DFT results

We ran r²SCAN on CaYAl3O7 [P21] and found that its C11 is 222 GPa, its C12 is 67.5 GPa, its C13 is 71.0 GPa, its C22 is 208 GPa, its C23 is 94.4 GPa and its C33 is 211 GPa.